First-principles data

Within DFT (r2SCAN), Ba4Nb9HO16 (space group Cmmm) is found to have a conventional cell volume (120 atoms) of 1613 Å³. Within DFT (r2SCAN), Ni8AuSn4Te8 (space group P63/mmc) is found to have a conventional cell volume (42 atoms) of 887.0 Å³. Zn2Al (space group P-3m1) was studied in DFT (r2SCAN), where its conventional cell volume equals 44.76 Å³, its number of formula units Z equals 1 and its volume per atom equals 14.92 Å³. Within r²SCAN+rVV10, RuRh3AgP12 (space group R-3) is found to have a conventional cell volume (hexagonal axes) of 779.3 Å³ and a number of atoms in the cell of 51. Within hybrid DFT (HSE06), Rh2CoPtAl4 (space group R-3m) is found to have a conventional cell volume (hexagonal axes) of 317.0 Å³ and a number of formula units Z of 3. Within BEEF-vdW, CdSiPBi (space group I212121) is found to have a conventional cell volume (Z = 4) of 447.1 Å³. Zr3O4 (space group I-4m2) was studied in DFT (r2SCAN), where its conventional cell volume equals 171.2 Å³ and its number of formula units Z equals 2. titanium orthosilicate (space group P2) was studied in r²SCAN+rVV10, where its conventional cell volume equals 263.3 Å³ and its number of atoms in the cell equals 18. InGaGe2Te (space group C2221) was studied in r²SCAN+rVV10, where its conventional cell volume (40 atoms) equals 1108 Å³. α-GeSe (space group Pnma) was studied in r²SCAN+D4, where its conventional cell volume equals 192.7 Å³, its number of formula units Z equals 4 and its volume per atom equals 24.09 Å³. Cu2Zn (space group I41/amd) was studied in DFT (r2SCAN), where its conventional cell volume equals 290.4 Å³ and its number of atoms in the cell equals 24. Within DFT (r2SCAN), LaRh3Si2 (space group Imma) is found to have a conventional cell volume of 394.1 Å³, a number of formula units Z of 4 and a volume per atom of 16.42 Å³. Within hybrid DFT (HSE06), Mg2BeCd3Te6 (space group P3m1) is found to have a conventional cell volume of 391.5 Å³ and a number of atoms in the cell of 12. KLaHf2S6 (space group P-31m) was studied in DFT (r2SCAN), where its conventional cell volume (Z = 1) equals 302.7 Å³. Within vdW-DF-C09, Sn4SSeTe2 (space group Pmm2) is found to have a conventional cell volume of 231.8 Å³ and a number of atoms in the cell of 8. Within DFT (r2SCAN), KNaCa2Br6 (space group R3) is found to have a conventional cell volume (hexagonal axes) of 997.3 Å³ and a number of formula units Z of 3. Ni11Ge2Se4 (space group P-4m2) was studied in r²SCAN+rVV10, where its conventional cell volume equals 235.1 Å³ and its number of formula units Z equals 1. Within DFT (r2SCAN), ThCoGeN (space group P4/nmm) is found to have a conventional cell volume (Z = 2) of 139.3 Å³. Within DFT-PBEsol, Mg14SnSb (space group Amm2) is found to have a conventional cell volume (Z = 2) of 728.2 Å³. B2 AuMg was studied in hybrid DFT (HSE06), where its conventional cell volume (2 atoms) equals 35.38 Å³. Lu2ZrN3 (space group I4/mmm) was studied in DFT (r2SCAN), where its conventional cell volume (12 atoms) equals 152.9 Å³ and its volume per atom equals 12.74 Å³. Within PET-OMat-S (machine-learned potential), AuInSb (space group F-43m) is found to have a conventional cell volume (12 atoms) of 312.6 Å³. Within HSE03, In (space group I4/mmm) is found to have a conventional cell volume of 53.54 Å³, a number of atoms in the cell of 2 and a volume per atom of 26.77 Å³. wurtzite cadmium(II) telluride was studied in PET-MAD-S 1.6 (machine-learned potential), where its conventional cell volume equals 140.9 Å³ and its number of atoms in the cell equals 4.